ordered In0.875Ga0.125Se0.5S0.5 (P3m1), -1.5% (0001) biaxial strain by GW (G₀W₀@r2SCAN) -> calculated smallest direct gap 1.851 eV
PbTiO3 (P2_1/m) by B1WC -> calculated smallest direct gap 4.243 eV
Cd2HgMg2S5 (R3m) by HISS -> calculated smallest direct gap 2.368 eV, hole mass (harmonic mean over directions) 0.493 m_e
Li2SnS3 (Imm2) by RS-DDH -> calculated smallest direct gap 3.158 eV; vs observed: Li2SnS3 (monoclinic, C2/c): band gap 2.38 eV